{"formula": "Hg2AsO3", "sg": "#162", "xc": "HSE", "theoretical smallest direct gap [eV]": 1.60, "theoretical band-gap energy (incl. SOC) [eV]": 1.44}
{"formula": "ice XI (water)", "experimental value": "H2O (ice, P63/mmc): optical gap 7.4 eV (ultraviolet absorption edge)", "xc": "r²SCAN+rVV10", "theoretical smallest direct gap [eV]": 6.23}